F6GaY (Fm-3m, cubic), negative charge carriers (e⁻) | HSE06 + spin-orbit coupling | peak thermoelectric power factor per relaxation time at 300 K 3.2 ×10¹⁰ W/(m K² s) | peak thermoelectric power factor per relaxation time at 600 K 9.0 ×10¹⁰ W/(m K² s) | peak thermoelectric power factor per relaxation time at 900 K 16 ×10¹⁰ W/(m K² s)
BaTa2O6 (P-31m), holes | HSE06 + spin-orbit coupling | peak thermoelectric power factor per relaxation time at 300 K 7.7 ×10¹⁰ W/(m K² s) | peak thermoelectric power factor per relaxation time at 600 K 22 ×10¹⁰ W/(m K² s) | peak thermoelectric power factor per relaxation time at 900 K 31 ×10¹⁰ W/(m K² s)
N2SiSr (P2_1/c, monoclinic), hole-type charge carriers | r2SCAN + spin-orbit coupling | peak thermoelectric power factor per relaxation time at 300 K 11 ×10¹⁰ W/(m K² s) | peak thermoelectric power factor per relaxation time at 600 K 29 ×10¹⁰ W/(m K² s) | peak thermoelectric power factor per relaxation time at 900 K 42 ×10¹⁰ W/(m K² s)
CuPSe4 (C2/c, monoclinic), negative charge carriers (e⁻) | r2SCAN + spin-orbit coupling (remark: The undoped crystal's own electrons and holes change the coefficient by 10 μV/K or more up to 10¹⁸ per cm³ at 600 K and up to 10¹⁹ at 900 K, and the second set's often at heavier doping and lower temperature too. Those values hang on the gap, and on giving electrons and holes the same relaxation time. r2SCAN usually makes a gap too narrow. HSE06 gives these bands a gap of 1.24 eV) | peak thermoelectric power factor per relaxation time at 300 K 17 ×10¹⁰ W/(m K² s) | peak thermoelectric power factor per relaxation time at 600 K 31 ×10¹⁰ W/(m K² s) | peak thermoelectric power factor per relaxation time at 900 K 37 ×10¹⁰ W/(m K² s)